* AuGe₃La in I4mm: r2SCAN interband contribution to ε2 at 0.5 eV 38, interband contribution to ε2 at 0.75 eV 44, interband contribution to ε2 at 1 eV 35, interband contribution to ε2 at 1.25 eV 30, interband contribution to ε2 at 1.5 eV 36, interband contribution to ε2 at 2 eV 33
* AgGe₂P₄Si in Fmm2: r2SCAN interband contribution to ε2 at 0.5 eV 1.5, interband contribution to ε2 at 0.75 eV 2.9, interband contribution to ε2 at 1 eV 2.8, interband contribution to ε2 at 1.25 eV 3.7, interband contribution to ε2 at 1.5 eV 7.1, interband contribution to ε2 at 2 eV 8.4
* LaNiZn₂ in R3m: r2SCAN interband contribution to ε2 at 3 eV 11, interband contribution to ε2 at 5 eV 6.1
* Au₂LaSn in P6₃/mmc: r2SCAN interband contribution to ε2 at 0.5 eV 95, interband contribution to ε2 at 0.75 eV 49, interband contribution to ε2 at 1 eV 26, interband contribution to ε2 at 1.25 eV 14, interband contribution to ε2 at 1.5 eV 14, interband contribution to ε2 at 2 eV 14
* rock-salt InP in Fm3̄m: r2SCAN interband contribution to ε2 at 0.5 eV 4.1, interband contribution to ε2 at 0.75 eV 0.99, interband contribution to ε2 at 1 eV 0.34, interband contribution to ε2 at 1.25 eV 0.13, interband contribution to ε2 at 1.5 eV 0.12, interband contribution to ε2 at 2 eV 6.8
* Al₃Ba₄Si₅ in P6̄m2: r2SCAN interband contribution to ε2 at 0.5 eV 14, interband contribution to ε2 at 0.75 eV 16, interband contribution to ε2 at 1 eV 15, interband contribution to ε2 at 1.25 eV 15, interband contribution to ε2 at 1.5 eV 11, interband contribution to ε2 at 2 eV 8.7
* Co₅Pt₄ in I4/mmm: r2SCAN interband contribution to ε2 at 0.5 eV 130, interband contribution to ε2 at 0.75 eV 65, interband contribution to ε2 at 1 eV 53, interband contribution to ε2 at 1.25 eV 45, interband contribution to ε2 at 1.5 eV 35, interband contribution to ε2 at 2 eV 26
* CuPdSe₂ in Pmna: r2SCAN interband contribution to ε2 at 0.5 eV 9.8, interband contribution to ε2 at 0.75 eV 8.9, interband contribution to ε2 at 1 eV 6.6, interband contribution to ε2 at 1.25 eV 13, interband contribution to ε2 at 1.5 eV 15, interband contribution to ε2 at 2 eV 12
* Ni7AsP2 in I4/mmm: r2SCAN interband contribution to ε2 at 3 eV 9.9, interband contribution to ε2 at 5 eV 6.0
* ScHfAu2 in P4/mmm: r2SCAN interband contribution to ε2 at 0.5 eV 67, interband contribution to ε2 at 0.75 eV 40, interband contribution to ε2 at 1 eV 17, interband contribution to ε2 at 1.25 eV 11, interband contribution to ε2 at 1.5 eV 9.9, interband contribution to ε2 at 2 eV 8.2
* Sc5RhPd2 in Pbam: r2SCAN interband contribution to ε2 at 0.5 eV 59, interband contribution to ε2 at 0.75 eV 44, interband contribution to ε2 at 1 eV 34, interband contribution to ε2 at 1.25 eV 34, interband contribution to ε2 at 1.5 eV 23, interband contribution to ε2 at 2 eV 15
* Sc6PtP2S3 in C2/m: r2SCAN interband contribution to ε2 at 0.5 eV 53, interband contribution to ε2 at 0.75 eV 37, interband contribution to ε2 at 1 eV 19, interband contribution to ε2 at 1.25 eV 14, interband contribution to ε2 at 1.5 eV 9.3, interband contribution to ε2 at 2 eV 6.3
* Cu₃Ir₂Zn₄ in C2/m: r2SCAN interband contribution to ε2 at 3 eV 9.8, interband contribution to ε2 at 5 eV 7.9
* Hf2Pd9Bi in P4/mmm: r2SCAN interband contribution to ε2 at 0.5 eV 26, interband contribution to ε2 at 0.75 eV 33, interband contribution to ε2 at 1 eV 25, interband contribution to ε2 at 1.25 eV 28, interband contribution to ε2 at 1.5 eV 29, interband contribution to ε2 at 2 eV 30
* CNTiZr in R3m: r2SCAN interband contribution to ε2 at 3 eV 10, interband contribution to ε2 at 5 eV 9.9
* FeMnScSi₂ in I4̄m2: r2SCAN interband contribution to ε2 at 0.5 eV 35, interband contribution to ε2 at 0.75 eV 41, interband contribution to ε2 at 1 eV 37, interband contribution to ε2 at 1.25 eV 28, interband contribution to ε2 at 1.5 eV 24, interband contribution to ε2 at 2 eV 17
* CoCuGaSc in F4̄3m: r2SCAN interband contribution to ε2 at 0.5 eV 35, interband contribution to ε2 at 0.75 eV 61, interband contribution to ε2 at 1 eV 37, interband contribution to ε2 at 1.25 eV 27, interband contribution to ε2 at 1.5 eV 17, interband contribution to ε2 at 2 eV 15
* AgAu₆Ba₂Cu in C2/m: r2SCAN interband contribution to ε2 at 0.5 eV 58, interband contribution to ε2 at 0.75 eV 34, interband contribution to ε2 at 1 eV 28, interband contribution to ε2 at 1.25 eV 24, interband contribution to ε2 at 1.5 eV 21, interband contribution to ε2 at 2 eV 15
* Ba₃In₈Mg₃ in Immm: r2SCAN interband contribution to ε2 at 3 eV 12, interband contribution to ε2 at 5 eV 3.6
* Al₄CaPd₂Sc in Amm2: r2SCAN interband contribution to ε2 at 3 eV 11, interband contribution to ε2 at 5 eV 6.9
* HoPdGa2 in Cmcm: r2SCAN interband contribution to ε2 at 3 eV 11, interband contribution to ε2 at 5 eV 10
* Ga₂PPd₆ in P6̄2m: r2SCAN interband contribution to ε2 at 3 eV 10, interband contribution to ε2 at 5 eV 6.7
* CaCu₆In₆ in Immm: r2SCAN interband contribution to ε2 at 3 eV 12, interband contribution to ε2 at 5 eV 5.0
* PtYZn₃ in Cmcm: r2SCAN interband contribution to ε2 at 3 eV 7.8, interband contribution to ε2 at 5 eV 5.9